Calculations on D019 Ti3In in P63/mmc, no. 194 with r2SCAN with the coupling to phonons yield a r2SCAN Sommerfeld coefficient of 7.97 mJ/(mol K²).